First-principles data

| crystal | symmetry | system | theory | remark | substitution energy [eV] |
|---|---|---|---|---|---|
| In<sub>2</sub>CdO<sub>4</sub> | I4<sub>1</sub>/amd, tetragonal | As-on-Cd substitution (AsCd), 1 out of 4 | PBEsol | - | 1.89 |
| AlB2-type MgB2 | P6/mmm | Ga substituting for B, 1 in 48 | LDA | doubtful: it includes the strain energy of another functional's geometry | 1.92 |